Simulation summary

| compound | symmetry | system | theory | remark | result |
|---|---|---|---|---|---|
| TmNiB4 | Pbam, #55 | - | DFT-r2SCAN | - | ΔE_hull 24 meV per atom; DOS at the Fermi level 0.29 per eV per atom; unrenormalized Sommerfeld coefficient γ0 4.02 mJ/(mol K²); crystal density 8.04 g/cc |
| WCoP2 | P63/mmc, #194 | - | DFT-r2SCAN | - | ΔE_hull 0.0 meV per atom; cohesive energy per atom 5.37 eV per atom; DOS at the Fermi level 0.47 per eV per atom; unrenormalized Sommerfeld coefficient γ0 4.48 mJ/(mol K²); crystal density 9.68 g/cc; formation enthalpy with spin-orbit coupling -0.481 eV per atom |
| VO | P-62m, #189 | - | PBEsol+DMFT | - | γ 13.916 mJ/(mol K²) |
| amorphous Mo47N33Ti20 | - | - | DFT-r2SCAN | a learned potential made the glass | vibrational entropy S_vib at 300 K 2.78 k_B per atom; zero-point energy 56.1 meV per atom |
| half-Heusler LiZnAs | F-43m, #216 | - | DFT-PBEsol | - | lowest ω_opt(Γ) (< 0 if imaginary) 183.2 cm-1; mean coefficient of linear thermal expansion at T = 300 K 16.47 ppm/K; macroscopic Grüneisen parameter at 300 K 1.350; Cp(300 K) 69.27 J/(mol K); S_298.15 89.10 J/(mol K) |
| YPtGe2 | Immm, #71 | - | DFT-r2SCAN | - | ΔE_hull 0.0 meV per atom; cohesive energy per atom 5.33 eV per atom; DOS at the Fermi level 0.27 per eV per atom; unrenormalized Sommerfeld coefficient γ0 2.52 mJ/(mol K²); crystal density 9.23 g/cc; formation enthalpy with spin-orbit coupling -0.931 eV per atom |
| CaCoTa2N4 | Cmcm, #63 | - | DFT-r2SCAN | - | ΔE_hull 126 meV per atom; cohesive energy per atom 6.33 eV per atom; DOS at the Fermi level 0.06 per eV per atom; unrenormalized Sommerfeld coefficient γ0 1.04 mJ/(mol K²); crystal density 9.64 g/cc; formation enthalpy with spin-orbit coupling -1.088 eV per atom |
| ScNi2Ge2Si | I4/mmm, #139 | - | DFT-r2SCAN | - | ΔE_hull 45 meV per atom; cohesive energy per atom 4.86 eV per atom; DOS at the Fermi level 0.46 per eV per atom; unrenormalized Sommerfeld coefficient γ0 6.54 mJ/(mol K²); crystal density 6.19 g/cc |
| melt-quenched amorphous Zn-Sn-In-Ga-O (cation ratio Zn:Sn:In:Ga = 31:30:29:10) | - | - | r2SCAN+rVV10 | a learned potential made the glass | vibrational entropy S_vib at 300 K 2.57 k_B per atom; zero-point energy 63.3 meV per atom |
| Mg3Zn2Ga | P4/mmm, #123 | - | DFT-r2SCAN | - | ΔE_hull 77 meV per atom; cohesive energy per atom 1.90 eV per atom; DOS at the Fermi level 0.30 per eV per atom; unrenormalized Sommerfeld coefficient γ0 4.20 mJ/(mol K²); crystal density 4.25 g/cc |
| Ca2Ag | Pnma | - | DFT-r2SCAN | - | ΔE_hull 30 meV per atom; cohesive energy per atom 2.55 eV per atom; DOS at the Fermi level 0.69 per eV per atom; unrenormalized Sommerfeld coefficient γ0 4.86 mJ/(mol K²); crystal density 3.14 g/cc |
| LaVMnP2 | I-4m2, #119 | same cell size and shape as SrVMnP2 | PBEsol+DMFT | - | γ 29.570 mJ/(mol K²) |